DFT results

A (1 1 2)-oriented surface of SrCuF4 (space group I4/mcm) (F-terminated, with 2 F, F and Sr2Cu2 beneath, from the bulk band edges) was studied in r2SCAN, where its VBM depth below vacuum equals 7.25 eV.
Within r2SCAN, Y3TaPt12 (space group P4/mmm) (remark: metallic, and in good metals electrons carry most of the heat) is found to have a Pugh ratio (K/G) of 2.33, a longitudinal wave velocity of 4.31 km s⁻¹, a transverse elastic wave velocity v_t of 2.25 km s⁻¹, a v_m of 2.52 km s⁻¹, a T_Debye of 293 K and a κ_min of 0.75 W/m·K.
Within r2SCAN, CuAlZrS4 (space group Imma) is found to have an effective mass of electrons of 0.24 mₑ.
Within rVV10, PbZnSe2 (space group R3m) is found to have a C13 of 23.35 GPa, a C33 of 73.39 GPa, a C44 of 9.50 GPa and a Poisson's ratio (Voigt–Reuss–Hill average) of 0.340.
Within r²SCAN+rVV10, Cs3Y2NpS6 (space group C2/m) is found to have an energy above the convex hull of 4 meV/atom, a cohesive energy per atom of 4.96 eV per atom, a density ρ of 4.76 g/cm³ and a ΔE_f with SOC of -2.076 eV per atom.
Ba3NbP3O (space group Pnma) (at 300 K) was studied in r²SCAN+rVV10, where its third- to second-order force ratio F_3/F_2 in percent at classical thermal displacements equals 17, its percentage contribution of four-phonon processes to the scattering of heat-carrying phonons equals 5 and its percent of lattice heat conduction due to interband phonon tunneling equals 5.
Within LDA, MgCd2HgS4 (space group I-42m) (-0.8% uniaxial strain along [100]) is found to have a directionally averaged hole effective mass (harmonic mean) of 0.339 mₑ, an energy relative to the unstrained structure of 0.133 meV/atom and a uniaxial stress σ (positive in tension) of -0.222 GPa.
Within r²SCAN+SOC, K2Au2Se3S (space group Amm2) (remark: doubtful: it includes the strain energy of another functional's geometry) is found to have a heat of formation of -0.72 eV per atom.
Within r²SCAN+rVV10, Ba4As (space group Cm) is found to have a Ba 5d partial density of states at the Fermi level per eV per Ba atom of 0.37, an As 4s partial density of states at the Fermi level per eV per As atom of 0.007 and an As 4p partial density of states at the Fermi level per eV per As atom of 0.11.
Within r²SCAN+rVV10, Fe2Te (space group P-3m1) is found to have a calculated band-gap energy (incl. SOC) of 0.00 eV.
Ta2Co2GeSi (space group I-42d) was studied in r2SCAN, where its net magnetic moment μ equals 0.00 μB/atom.
Ti3N (space group R-3c) was studied in r2SCAN, where its reflectance at 450 nm equals 48 %, its reflectance at 550 nm equals 54 %, its reflectance at 633 nm equals 53 % and its reflectance at 650 nm equals 54 %.
Ba4(HF2)(PF6)3F4 (space group P-1) was studied in r2SCAN, where its energy above the convex hull equals 8 meV/atom, its cohesive energy per atom equals 4.63 eV per atom and its density ρ equals 4.09 g/cm³.
SrCu2F6 (space group C2/m) was studied in r2SCAN, where its net magnetic moment μ equals 0.00 μB/atom.
A (0 0 1)-oriented surface of Ti8GaC4 (space group I4/m) (Ti8GaC4-terminated, with Ti8GaC4 beneath) was studied in r2SCAN, where its vertical relaxation of surface carbon (negative towards the centre of the slab) equals -0.04 Å and its vertical relaxation of surface gallium (negative towards the centre of the slab) equals -0.45 Å.
Within r2SCAN, Ca3IrAg (space group Fmmm) is found to have a hyperbolic bandwidth of 0.00 eV and a mean ε2 over 800–2500 nm (interband only, no Drude term) of 31.
Hg2OsCl8 (space group C2/m) was studied in HSE06, where its calculated E_g equals 2.31 eV.
LiMnC (space group Pbcm) (double counting: fixed, bands: pbesol, kelvin: 300) was studied in PBEsol+DMFT at 300 K with a fixed double counting, paramagnetic, where its DMFT gap in the paramagnetic phase equals 0.0 eV, its correlation-induced mass enhancement calculated with DMFT equals 3.21, its DMFT electronic specific heat coefficient per formula unit equals 30.0 mJ/(mol K²), its largest long-lived local moment along one axis in paramagnetic DMFT equals 0.89 μB and its largest unscreened (instantaneous) local moment along one axis within DMFT equals 2.18 μB.
K2HgSnSe4 (space group I-42m) (at 300 K) was studied in r²SCAN+rVV10, where its third- to second-order force ratio F_3/F_2 in percent at classical thermal displacements equals 23, its percentage contribution of four-phonon processes to the scattering of heat-carrying phonons equals 15 and its percent of lattice heat conduction due to interband phonon tunneling equals 14.
Within HSE06+SOC, holes in ordered CaSe0.75S0.25 (space group P4/mmm) is found to have a S at carrier concentration 1e+18 cm⁻³ and T = 300 K of 467 μV K⁻¹, a S at carrier concentration 1e+19 cm⁻³ and T = 300 K of 277 μV K⁻¹, a S at carrier concentration 1e+20 cm⁻³ and T = 300 K of 119 μV K⁻¹ and a S at carrier concentration 1e+21 cm⁻³ and T = 300 K of 27 μV K⁻¹.
CoOsS4 (space group P21/c) was studied in r2SCAN, where its bulk modulus B equals 148 GPa.
Within r²SCAN+SOC, electrons in swedenborgite (NaBe4SbO7) is found to have a S at carrier concentration 1e+18 cm⁻³ and T = 600 K of -575 μV K⁻¹, a S at carrier concentration 1e+19 cm⁻³ and T = 600 K of -380 μV K⁻¹, a S at carrier concentration 1e+20 cm⁻³ and T = 600 K of -202 μV K⁻¹ and a S at carrier concentration 1e+21 cm⁻³ and T = 600 K of -66 μV K⁻¹.
Within r²SCAN+rVV10, La2EuGe2S8 (space group Cc) is found to have a nearest-neighbour bond length d(Ge–S) of 2.19 Å, a nearest-neighbour bond length d(La–S) of 2.85 Å and a nearest-neighbour bond length d(Eu–S) of 2.91 Å.
freboldite (cobalt monoselenide) was studied in r2SCAN, where its real dielectric function ε_1(633 nm) equals -4.8 and its imaginary dielectric function ε_2(633 nm) equals 15.
BaSrGeTe5 (space group P1) was studied in MVS, where its density of states within about 0.4 eV of the Fermi energy equals 0.086 states/eV per atom.
Within r2SCAN, Ca2NiGa (space group R3m) is found to have an electron-phonon coupling parameter λ_ep of 0.57, a percentage of the electron-phonon coupling constant λ from the three lowest branches of 67 %, a SC transition temperature (Tc) of 1.0 K, a superconducting critical temperature T_c (anisotropic calculation) of 2.0 K, a McMillan T_c of 1.3 K and a critical temperature T_c estimated with the Allen–Dynes equation of 1.3 K.
C7H7CaNO6 (space group C2/c) was studied in r²SCAN+rVV10, where its second-order elastic constant C46 equals -0.6 GPa.
K3NaMg2Si2O8 (space group Pc) was studied in r²SCAN+rVV10, where its bulk modulus B equals 68 GPa.
LaBi2O4Cl (space group P4/mmm) (-0.5% biaxial strain in the (001) plane) was studied in PBEsol+D3(BJ)-ATM, where its directionally averaged hole effective mass (harmonic mean) equals 0.914 mₑ, its energy relative to the unstrained structure equals 0.602 meV/atom and its average in-plane normal stress (+ tensile, − compressive) equals -1.149 GPa.
Within r²SCAN+SOC, holes in thallous carbonate (Tl2CO3) (space group C2/m) is found to have a S at carrier concentration 1e+18 cm⁻³ and T = 600 K of 736 μV K⁻¹, a S at carrier concentration 1e+19 cm⁻³ and T = 600 K of 537 μV K⁻¹, a S at carrier concentration 1e+20 cm⁻³ and T = 600 K of 340 μV K⁻¹ and a S at carrier concentration 1e+21 cm⁻³ and T = 600 K of 156 μV K⁻¹.
Sr2Ag3 (space group Cmcm) was studied in r2SCAN, where its 4d-projected electron count per Ag site in the occupied bands equals 9.9 and its silver 4d band centre (filled states only, Fermi level at zero) equals -4.95 eV.
Na2ScF5 (space group Cmcm) was studied in r2SCAN, where its Sc quadrupolar coupling constant C_Q (absolute value) equals 20.3 MHz and its highest NQR transition frequency for Sc equals 4.16 MHz.